DFT results

- Na2PmDyTe4 (P2/m): r2SCAN+rVV10 volume of the conventional unit cell 253.5 Å³, number of formula units Z 1, volume per atom 31.69 Å³
- FeNi (Pmma, #51): GGA-PBEsol volume of the conventional unit cell (Z = 2) 43.13 Å³
- Hg$_{2}$Mn$_{2}$STe$_{3}$ (Pmmm, #47): GGA-PBEsol volume of the conventional unit cell 191.4 Å³, number of formula units Z 1
- Lu$_{3}$Si$_{2}$N$_{3}$O$_{4}$ (I$\bar{4}$m2, #119): GGA-PBEsol volume of the conventional unit cell (Z = 2) 241.3 Å³
- Mg2Mn2Ta2O9 (P-3c1): r2SCAN+U volume of the conventional unit cell 338.7 Å³, number of formula units Z 2
- Li2BiSbSe4 (R-3m): r2SCAN+rVV10 volume of the conventional unit cell (hexagonal axes, 24 atoms) 559.9 Å³
- zinc blende gallium monoarsenide (F$\bar{4}$3m, #216): GGA-PBE volume of the conventional unit cell (Z = 4) 191.8 Å³
- Ti$_{8}$Si$_{2}$C$_{3}$N (Cm, #8): GFN1-xTB (tight binding) volume of the conventional unit cell (28 atoms) 341.9 Å³, volume per atom 12.21 Å³
- InBN$_{2}$ (P3m1, #156): GGA-PBEsol volume of the conventional unit cell (4 atoms) 41.54 Å³
- LaSnOSe2 (P4/nmm): r2SCAN+rVV10 volume of the conventional unit cell (10 atoms) 236.1 Å³
- SrZn2O3 (Immm): r2SCAN meta-GGA volume of the conventional unit cell (Z = 2) 147.7 Å³
- HgAl4Sb4S (R3m): WC volume of the conventional unit cell (hexagonal axes) 856.3 Å³, number of formula units Z 3
- W$_{3}$Mo$_{5}$N$_{8}$ (C2/m, #12): GGA-PBEsol volume of the conventional unit cell 314.8 Å³, number of atoms in the cell 32
- Au$_{3}$CuSn$_{4}$ (P$\bar{3}$m1, #164): r2SCAN meta-GGA volume of the conventional unit cell (8 atoms) 174.5 Å³
- ZrMn$_{2}$Ni$_{9}$ (P4/mmm, #123): r2SCAN meta-GGA volume of the conventional unit cell 141.4 Å³, number of atoms in the cell 12
- ZnGe$_{2}$(NH$_{3}$)$_{2}$(CH$_{3}$)$_{2}$SeS$_{3}$ (P1, #1): HSE06 hybrid DFT volume of the conventional unit cell 911.3 Å³, number of formula units Z 2, volume per atom 19.81 Å³
- Al2CO (R3m): PBE+D3(BJ) volume of the conventional unit cell (hexagonal axes, 12 atoms) 136.6 Å³
- ZnCdGeO$_{3}$ (P4mm, #99): r2SCAN+rVV10 volume of the conventional unit cell 168.9 Å³, number of atoms in the cell 12
- ZnSc$_{2}$SeS$_{3}$ (Cm, #8): r2SCAN meta-GGA volume of the conventional unit cell (14 atoms) 361.9 Å³
- Mg$_{4}$Pd$_{5}$Al (P4/mmm, #123): r2SCAN meta-GGA volume of the conventional unit cell 154.2 Å³, number of atoms in the cell 10, volume per atom 15.42 Å³
- SrBiO2Cl (Cmcm): r2SCAN meta-GGA volume of the conventional unit cell 401.0 Å³, number of formula units Z 4, volume per atom 20.05 Å³
- YCu2Si2 (I4/mmm): r2SCAN+rVV10 volume of the conventional unit cell (10 atoms) 154.5 Å³
- δ-AuSn (P6$_{3}$/mmc, #194): r2SCAN meta-GGA volume of the conventional unit cell 92.07 Å³, number of atoms in the cell 4, volume per atom 23.02 Å³
- Ga3AlNAs3 (R3m): LAK volume of the conventional unit cell (hexagonal axes) 498.4 Å³, number of formula units Z 3, volume per atom 20.77 Å³
- In3Al2P5 (Imm2): GFN1-xTB (tight binding) volume of the conventional unit cell 482.8 Å³, number of formula units Z 2
- Zr$_{4}$AsN$_{3}$ (Pm$\bar{3}$m, #221): GGA-PBEsol volume of the conventional unit cell (Z = 1) 111.8 Å³
- Sn$_{2}$NbZrO$_{6}$ (P4/mmm, #123): GGA-PBEsol volume of the conventional unit cell (10 atoms) 135.7 Å³, volume per atom 13.57 Å³
- Al$_{2}$PAs (R3m, #160): PET-OMat-S (machine-learned potential) volume of the conventional unit cell (hexagonal axes) 266.0 Å³, number of formula units Z 3
- K$_{2}$AgBr$_{3}$F (Amm2, #38): r2SCAN+rVV10 volume of the conventional unit cell (Z = 2) 388.5 Å³
- Pb3Ir2Te3 (R-3): r2SCAN+rVV10 volume of the conventional unit cell (hexagonal axes, Z = 6) 1316 Å³, volume per atom 27.42 Å³
- CoNiPt$_{2}$ (P$\bar{1}$, #2): r2SCAN meta-GGA volume of the conventional unit cell (8 atoms) 105.9 Å³
- Sr$_{2}$TiPbO$_{6}$ (Fm$\bar{3}$m, #225): MACE-MPA-0 (machine-learned potential) volume of the conventional unit cell (40 atoms) 555.6 Å³